Simulation summary

We ran DFT-r2SCAN on Pr3AsO6 (space group P21) and found that its volume of the unit cell is 325.6 Å³ and its number of atoms in the cell is 20.
When monoclinic NaLiZnSnSe₄ (space group Pc, monoclinic) is calculated with PET-OMat-S (machine-learned potential), the unit cell volume (Z = 2) is 447.4 Å³.
We ran r²SCAN+rVV10 on orthorhombic In₂Sn₂Bi₃ (space group Cmmm, orthorhombic) and found that its unit cell volume (14 atoms) is 414.3 Å³.
We ran DFT-PBE on Ba3CdTa2O9 (space group P-3m1) and found that its unit cell volume is 224.5 Å³ and its number of atoms in the cell is 15.
We ran DFT-r2SCAN on hexagonal HoAgPb (space group P6₃mc, hexagonal) and found that its cell volume V is 146.3 Å³, its number of atoms in the cell is 6 and its volume per atom is 24.39 Å³.
We ran CAM-B3LYP on rhombohedral In₂C₃N₆ (space group R-3c, rhombohedral) and found that its unit cell volume (hexagonal axes, 66 atoms) is 932.5 Å³ and its volume per atom is 14.13 Å³.
When tetragonal TlFe(PO₄)₂ (space group I-4m2, tetragonal) is calculated with r²SCAN+U, the unit-cell volume (24 atoms) is 262.3 Å³.
When rhombohedral ordered InAs₀.₈P₀.₂ (space group R3m, rhombohedral) is calculated with r²SCAN+rVV10, the cell volume V (hexagonal axes) is 827.1 Å³ and the number of atoms in the cell is 30.